- tetragonal NbAs(001) deposited on tetragonal ZrO2(001): r²SCAN+rVV10 with HSE06 band edges (remark: this method failed a lab check: a barrier's change between two metals on one substrate) barrier height ΦBp 4.66 eV
- Ti3Co on amorphous HfO2: r²SCAN with HSE06 band edges (remark: a learned potential made the glass; doubtful) barrier height ΦBp 4.33 eV
- crystalline MoW/a-ZrO2 interface: r²SCAN with HSE06 band edges (remark: a learned potential made the glass; doubtful) barrier height ΦBp 3.897 eV
- film of a-PrYO3 on GaN: r²SCAN with hybrid band edges (remark: a learned potential made the glass; 4f levels left out) valence band offset (barrier for holes from the semiconductor into the insulator) 0.474 eV